Formula & Space group & Method & Unit cell volume (8 atoms) [Å³] & Volume per atom [Å³] \\
\hline
niobium metal & Pm-3n, cubic & AM05 & 145.0 & 18.12 \\